crystal  symmetry  functional  compression modulus [GPa]
Ba2NiUO6  Fm-3m  r2SCAN+U  125